DFT results

GAM predicts that LiClF₂ in P6₃/mmc has a conventional cell volume of 113.3 Å³ and a number of atoms in the cell of 8. MACE-MPA-0 (machine-learned potential) gives TiCu₂S₂Te in Imm2 a conventional cell volume of 260.4 Å³, a number of formula units Z of 2 and a volume per atom of 21.70 Å³. DFT-r2SCAN predicts that Ba2Zn2BrF7 in P21/m has a unit cell volume of 390.5 Å³ and a number of formula units Z of 2. DFT-HSE06 predicts that BaV₂O₆·H₂O in P2₁2₁2₁ has a cell volume of 673.9 Å³ and a number of atoms in the cell of 48. MACE-MPA-0 (machine-learned potential) predicts that SnNa₂Cl₆ in P4/mnc has a volume of the conventional unit cell (18 atoms) of 515.9 Å³. DFT-PBEsol gives Mg₃Ge₂CN₆ in C2/m a unit cell volume of 289.2 Å³ and a number of formula units Z of 2. DFT-r2SCAN predicts that Bi₂Sr₄O in I4mm has a unit cell volume of 445.2 Å³ and a number of atoms in the cell of 14. DFT-r2SCAN gives VO in Fm3̄m a cell volume V of 79.36 Å³ and a number of atoms in the cell of 8. DFT-PBEsol predicts that MgY2Pd3 in P4/mmm has a unit cell volume of 114.8 Å³ and a number of formula units Z of 1. MACE-MPA-0 (machine-learned potential) gives alpha-CTa2 in P-3m1 a conventional cell volume (3 atoms) of 41.45 Å³. DFT-PBE gives PbAgF₈ in P2₁/c a cell volume of 359.6 Å³ and a number of atoms in the cell of 20. DFT-r2SCAN gives gamma-VLi₃O₄ a cell volume of 343.5 Å³ and a number of formula units Z of 4. DFT-PBEsol predicts that TaSi3C4 in P3m1 has a cell volume (16 atoms) of 180.0 Å³. DFT-r2SCAN gives FeErB₄ in Pbam a cell volume of 224.6 Å³, a number of formula units Z of 4 and a volume per atom of 9.360 Å³. DFT-r2SCAN predicts that Rh₂Mn₂MgP₄ in P2₁/c has a conventional cell volume (72 atoms) of 1004 Å³. DFT-r2SCAN gives SnGa₁₁Ag in C2/m a conventional cell volume of 504.9 Å³ and a number of atoms in the cell of 26. r²SCANh predicts that TiZrBa₂O₆ in Fm3̄m has a volume of the conventional unit cell (40 atoms) of 545.2 Å³. DFT-HSE06 predicts that Pd3Te2Se2 in Cm has a unit-cell volume of 297.6 Å³ and a number of formula units Z of 2. r²SCAN+rVV10 gives Hg3TeS2 in Cc a cell volume V (Z = 4) of 680.4 Å³. MACE-MPA-0 (machine-learned potential) predicts that Pd₅YMgAsP in P4mm has a unit-cell volume (Z = 1) of 149.4 Å³. DFT-PBE gives NiSi in Pmmn a unit-cell volume of 46.81 Å³ and a number of atoms in the cell of 4. PET-MAD-S 1.6 (machine-learned potential) gives GaZn₃Sr₄ in Pmm2 a volume of the conventional unit cell (Z = 1) of 248.6 Å³. DFT-PBE gives GaAl₂Sc₃N₆ in C2/m a unit cell volume of 245.3 Å³, a number of atoms in the cell of 24 and a volume per atom of 10.22 Å³. rev-vdW-DF2 gives Pr₄O₃I₄ in Pmm2 a cell volume (11 atoms) of 304.1 Å³. DFT-r2SCAN predicts that Ir₂Ta₂Sr in I4/mmm has a unit cell volume (Z = 2) of 213.0 Å³. PET-OMAD-S (machine-learned potential) gives AgPtRu₂ in R3m a unit cell volume (hexagonal axes, 12 atoms) of 174.6 Å³. WC predicts that BiCa₄Se₂I in I4/mmm has a unit-cell volume (Z = 2) of 468.7 Å³. DFT-PBEsol predicts that C in Fd3̄m has a unit cell volume of 44.92 Å³ and a number of atoms in the cell of 8. DFT-r2SCAN predicts that YFe2Zn in R3m (remark: doubtful) has a volume of the unit cell (hexagonal axes) of 213.4 Å³ and a number of formula units Z of 3. DFT-r2SCAN gives NbCsO₃ in R3m a unit cell volume (hexagonal axes, Z = 3) of 230.8 Å³. r²SCAN+U gives monoclinic double perovskite CrSr₂SbO₆ in C2/m a cell volume V of 245.0 Å³ and a number of atoms in the cell of 20. PET-OMat-S (machine-learned potential) predicts that MoNb₂N₃ in I4/mmm has a unit cell volume of 130.5 Å³ and a number of formula units Z of 2.